Calculations on Pb2Sn8Se5Te5 (space group Cm, No. 8) with PET-MAD-S 1.6 (machine-learned potential) yield a unit cell volume of 1234 Å³, a number of formula units Z of 2 and a volume per atom of 30.84 Å³.
With GAM, we obtain for MgHg4Se2Te3 (space group R3m, No. 160) a unit cell volume (hexagonal axes) of 1081 Å³, a number of formula units Z of 3 and a volume per atom of 36.03 Å³.